First-principles data

HSE06 + spin-orbit coupling predicts that hexagonal BaNbO3 (#194) has an intrinsic σ/τ at 600 K of 0.0025 ×10¹⁸ per Ω m s and an intrinsic σ/τ at 900 K of 0.067 ×10¹⁸ per Ω m s.